First-principles data

Task: estimate the MACE-MPA-0+D3(BJ) (machine-learned potential) result for cadmium hafnate (CdHfO₃) in #155.
Answer: conventional cell volume (hexagonal axes, 30 atoms) 397.6 Å³

Q: What does AM05 give for Mg2CdZnS4 in Amm2?
A: The conventional cell volume is 359.1 Å³, the number of atoms in the cell is 16 and the volume per atom is 22.44 Å³.

Q: What does PBEsol give for Al₄Ni₂TaTi in #25?
A: The conventional cell volume (Z = 1) is 113.5 Å³.

Q: What does r2SCAN give for TlInTeSe in #46?
A: The conventional cell volume (16 atoms) is 505.9 Å³.

Task: estimate the r2SCAN+U result for CeCuCl6 in P2/c.
Answer: conventional cell volume (Z = 2) 406.7 Å³

Task: estimate the MACE-MPA-0 (machine-learned potential) result for ordered BeSn₀.₅Ge₀.₅Bi₂ in #82.
Answer: conventional cell volume 473.4 Å³ and number of atoms in the cell 16

Q: What does SevenNet-l3i5 (machine-learned potential) give for CdPb₃Te₄ in #47?
A: The conventional cell volume is 270.0 Å³ and the number of formula units Z is 1.

Task: estimate the PBEsol result for CuGa3As2Te2 in P-4m2.
Answer: conventional cell volume 198.0 Å³ and number of formula units Z 1

Task: estimate the PBEsol result for ordered In₀.₅Ga₀.₅Te in #166.
Answer: conventional cell volume (hexagonal axes) 321.6 Å³ and number of atoms in the cell 12

Task: estimate the r2SCAN result for Bi₂Sr₃BaO in #71.
Answer: conventional cell volume 468.4 Å³, number of atoms in the cell 14 and volume per atom 33.46 Å³

Task: estimate the r2SCAN result for InAlS3 in Cc.
Answer: conventional cell volume (20 atoms) 491.2 Å³

Q: What does PBE give for yttrium hypocarbide electride?
A: The conventional cell volume (hexagonal axes) is 207.5 Å³ and the number of formula units Z is 3.